First-principles data

r2SCAN + SOC run on copper gold sulfide (Cu3AuS2) in P1 (remark: The undoped crystal's own electrons and holes change the coefficient by 10 μV/K or more up to 10¹⁸ per cm³ at 600 K and up to 10¹⁹ at 900 K, and the second set's often at heavier doping and lower temperature too. Those values, of which some even have their sign reversed, hang on the gap, and on giving electrons and holes the same relaxation time. r2SCAN usually makes a gap too narrow. HSE06 gives these bands a gap of 1.12 eV) finished: intrinsic Seebeck coefficient at 300 K = -128 μV K⁻¹, intrinsic Seebeck coefficient at 600 K = -122 μV K⁻¹, intrinsic Seebeck coefficient at 900 K = -133 μV K⁻¹
r2SCAN + SOC run on calcium magnesium germanide (CaMgGe) in P-62m (remark: The undoped crystal's own electrons and holes change the coefficient by 10 μV/K or more up to 10¹⁸ per cm³ at 300 K, up to 10¹⁹ at 600 K and up to 10²⁰ at 900 K, and the second set's often at heavier doping and lower temperature too. Those values, of which some even have their sign reversed, hang on the gap, and on giving electrons and holes the same relaxation time. r2SCAN usually makes a gap too narrow. HSE06 gives these bands a gap of 0.24 eV) finished: intrinsic Seebeck coefficient at 300 K = -52 μV K⁻¹, intrinsic Seebeck coefficient at 600 K = -55 μV K⁻¹, intrinsic Seebeck coefficient at 900 K = -77 μV K⁻¹
HSE06 + SOC run on lanthanum iridium germanide (LaIrGe3) in I4mm finished: intrinsic Seebeck coefficient along the a axis at 300 K = -1 μV K⁻¹, intrinsic Seebeck coefficient along the a axis at 600 K = -2 μV K⁻¹, intrinsic Seebeck coefficient along the a axis at 900 K = -4 μV K⁻¹, Seebeck tensor component Scc at 300 K without doping = 4 μV K⁻¹, Seebeck tensor component Scc at 600 K without doping = 8 μV K⁻¹, Seebeck tensor component Scc at 900 K without doping = 12 μV K⁻¹
r2SCAN + SOC run on calcium copper zinc phosphide (Ca2CuZn2P3) in P63/mmc (remark: The undoped crystal's own electrons and holes change the coefficient by 10 μV/K or more up to 10¹⁹ per cm³ at 600 K and up to 10¹⁹ at 900 K, and the second set's often at heavier doping and lower temperature too. Those values hang on the gap, and on giving electrons and holes the same relaxation time. r2SCAN usually makes a gap too narrow. HSE06 gives these bands a gap of 0.88 eV) finished: intrinsic Seebeck coefficient at 300 K = 123 μV K⁻¹, intrinsic Seebeck coefficient at 600 K = 47 μV K⁻¹, intrinsic Seebeck coefficient at 900 K = 28 μV K⁻¹
r2SCAN + SOC run on calcium bismuth oxide (CaBi2O6) in P42/mnm (remark: The undoped crystal's own electrons and holes change the coefficient by 10 μV/K or more up to 10¹⁹ per cm³ at 300 K, up to 10²⁰ at 600 K and up to 10²¹ at 900 K, and the second set's often at heavier doping and lower temperature too. Those values, of which some even have their sign reversed, hang on the gap, and on giving electrons and holes the same relaxation time. r2SCAN usually makes a gap too narrow. HSE06 gives these bands a gap of 0.99 eV) finished: intrinsic Seebeck coefficient at 300 K = -196 μV K⁻¹, intrinsic Seebeck coefficient at 600 K = -135 μV K⁻¹, intrinsic Seebeck coefficient at 900 K = -121 μV K⁻¹
r2SCAN + SOC run on TeSe2 in R-3m (remark: The undoped crystal's own electrons and holes change the coefficient by 10 μV/K or more up to 10¹⁹ per cm³ at 300 K, up to 10²⁰ at 600 K and up to 10²⁰ at 900 K, and the second set's often at heavier doping and lower temperature too. Those values, of which some even have their sign reversed, hang on the gap, and on giving electrons and holes the same relaxation time. r2SCAN usually makes a gap too narrow. HSE06 gives these bands a gap of 0.32 eV) finished: intrinsic Seebeck coefficient at 300 K = -115 μV K⁻¹, intrinsic Seebeck coefficient at 600 K = -53 μV K⁻¹, intrinsic Seebeck coefficient at 900 K = -30 μV K⁻¹
r2SCAN + SOC run on anti-Ruddlesden-Popper Sr4P2O in I4/mmm finished: intrinsic Seebeck coefficient at 900 K = -519 μV K⁻¹
r2SCAN + SOC run on La5B4N9 in Pbcm finished: intrinsic Seebeck coefficient at 900 K = -421 μV K⁻¹
r2SCAN + SOC run on Cu2ZnSnTeSe3 in Cm (remark: The undoped crystal's own electrons and holes change the coefficient by 10 μV/K or more up to 10¹⁹ per cm³ at 300 K, up to 10²⁰ at 600 K and up to 10²⁰ at 900 K, and the second set's often at heavier doping and lower temperature too. Those values, of which some even have their sign reversed, hang on the overlap, and on giving electrons and holes the same relaxation time. r2SCAN can close a real gap. HSE06 gives these bands a gap of 0.48 eV) finished: Seebeck coefficient S of the undoped material in its most conductive direction at 300 K = 16 μV K⁻¹, Seebeck coefficient S of the undoped material in its most conductive direction at 600 K = -5 μV K⁻¹, Seebeck coefficient S of the undoped material in its most conductive direction at 900 K = -9 μV K⁻¹, intrinsic thermopower along the second most conductive direction at 300 K = -72 μV K⁻¹, intrinsic thermopower along the second most conductive direction at 600 K = -74 μV K⁻¹, intrinsic thermopower along the second most conductive direction at 900 K = -77 μV K⁻¹
r2SCAN + SOC run on barium copper arsenide (BaCuAs) in P-6m2 (remark: The undoped crystal's own electrons and holes change the coefficient by 10 μV/K or more up to 10¹⁸ per cm³ at 300 K, up to 10¹⁹ at 600 K and up to 10²⁰ at 900 K, and the second set's often at heavier doping and lower temperature too. Those values hang on the gap, and on giving electrons and holes the same relaxation time. r2SCAN usually makes a gap too narrow. HSE06 gives these bands a gap of 0.55 eV) finished: intrinsic Seebeck coefficient at 300 K = 172 μV K⁻¹, intrinsic Seebeck coefficient at 600 K = 106 μV K⁻¹, intrinsic Seebeck coefficient at 900 K = 85 μV K⁻¹
HSE06 + SOC run on Ag3PO4 in I-42m finished: intrinsic Seebeck coefficient along the a axis at 900 K = -472 μV K⁻¹, Seebeck tensor component Scc at 900 K without doping = -877 μV K⁻¹
r2SCAN + SOC run on high-temperature germanium(IV) selenide finished: intrinsic Seebeck coefficient at 900 K = -463 μV K⁻¹